Ti4Rh7Ge6 in Im-3m / DFT-r2SCAN / average atomic basin volume of titanium from Bader analysis 10.3 Å3 / average atomic basin volume of rhodium from Bader analysis 17.2 Å3 / average atomic basin volume of germanium from Bader analysis 15.3 Å3
Dy4Zn5Ge6 in Cmc21 / DFT-r2SCAN / average atomic basin volume of dysprosium from Bader analysis 17.2 Å3 / average atomic basin volume of zinc from Bader analysis 15.7 Å3 / average atomic basin volume of germanium from Bader analysis 24.7 Å3